DFT results

We ran r2SCAN with HSE06 band edges on oxygen replacing nitrogen in ScGa<sub>7</sub>N<sub>8</sub> [Cm, monoclinic] (Wyckoff position 2a (0.76, 0, 0.65)) and found that its transition level above valence band (+1/0) is 3.36 eV and its transition level below conduction band (+1/0) is 0.03 eV.
When Pd<sub>14</sub>PtTe [Amm2, orthorhombic] is calculated with r²SCAN, the resistivity times mean free path along worst axis is 20.4 ×10⁻¹⁶ Ω m² and the spin polarisation of current is -5 %.
We ran r2SCAN+SOC on Ti6VIn [R-3m] and found that its orbital moments (spins along c, V) is -0.023 μB, its orbital moments (spins along c, In) is -0.003 μB, its orbital moments (spins along a, V) is -0.022 μB and its orbital moments (spins along a, In) is -0.003 μB.
When CoFeGe2(102) [P2_1, No. 4] is calculated with r²SCAN, the surface energy is 1.2 J/m².
When the (10-11) surface of LiBa3N [P63/mmc] (ending in Li over Ba) is calculated with r2SCAN+rVV10, the work function is 2.1 eV.
When palmierite-type Ba<sub>3</sub>V<sub>2</sub>O<sub>8</sub>(0001) deposited on cuprite Cu<sub>2</sub>O(111) is calculated with r2SCAN+rVV10, the work of separation is 1.02 J/m², the shortest distance across is 1.86 Å and the interface dipole is -2.60 eV.
When InGa<sub>3</sub>Te<sub>4</sub> [P6<sub>3</sub>mc, hexagonal] is calculated with r²SCAN, the volume is 33 Å³ per atom.
When a (31-1)-oriented Ca<sub>2</sub>Zr<sub>3</sub>O<sub>8</sub> surface [C2/m, monoclinic] is calculated with r²SCAN, the surface energy is 0.9 J/m².
We ran HSE12 on a (101)-oriented magnesium indium selenide surface [I-42m, tetragonal] (thickness t = 15.5 Å) and found that its calculated smallest direct gap is 2.208 eV.
We ran r²SCAN on YRh<sub>6</sub>Zn<sub>5</sub> [Immm, orthorhombic] and found that its permittivity at 633 nm (ε1) is -0.76 and its permittivity at 633 nm (ε2) is 17.
When a (11-20)-oriented HfTiNbN<sub>3</sub> surface [P3m1, trigonal] (thickness t = 6.2 Å) is calculated with r²SCAN, the density of states within about 0.2 eV of the Fermi level is 0.454 states/eV per atom.
We ran r²SCAN on a neutral nitrogen vacancy defect in Ta<sub>4</sub>Ga<sub>2</sub>N [Pbam, orthorhombic] (at the N-rich extreme) and found that its formation energy is 3.8 eV.
When Zn<sub>2</sub>SnSe<sub>4</sub> [I-4, tetragonal] is calculated with r2SCAN+D3(BJ), the volume is 25 Å³ per atom.
We ran r²SCAN on CeGe7O16 [P1, No. 1] and found that its bulk modulus is 18 GPa.
When GdAl<sub>22</sub>O<sub>34</sub> [P-1, triclinic] is calculated with r²SCAN, the mean Bader basin volume (Gd) is 28.5 Å³, the mean Bader basin volume (Al) is 3.3 Å³ and the mean Bader basin volume (O) is 14.3 Å³.
When a (101)-oriented chalcopyrite MgSnSb<sub>2</sub> surface (outermost layer a half layer of Sb, subsurface Mg, Sb and Sn, from the bulk band edges) is calculated with r2SCAN+rVV10, the surface ionization energy is 4.5 eV.